Na2SrC2O6 (space group R-3)
functional: r2SCAN meta-GGA
magnetic moment: 0.00 μB per formula unit

CdRb4Sb2 (space group R-3m)
functional: r²SCAN+rVV10
magnetic moment: 0.00 μB per formula unit